Computed values

Pbcn Mo2C(010) on P42/mnm TiO2(110), fit 2 by r2SCAN+rVV10 -> shortest distance across 1.98 Å, interface dipole -0.739 eV
triclinic C$_{13}$H$_{12}$Br$_{2}$N$_{4}$OPb in P$\bar{1}$ by r2SCAN+rVV10 -> hole mass (at 17° from [101]) 2.4 m_e, hole mass (at 2° from [10−1]) 5.9 m_e